{"compound": "Ti6C5", "space_group": "C2/m", "system": "element: C", "method": "r2SCAN, harmonic, at constant volume", "harmonic heat capacity at 298 K by r2SCAN [J/(mol K)]": 191}
{"compound": "FeSi-type RuSi", "method": "r2SCAN, harmonic, at constant volume", "harmonic heat capacity at 298 K by r2SCAN [J/(mol K)]": 42.8}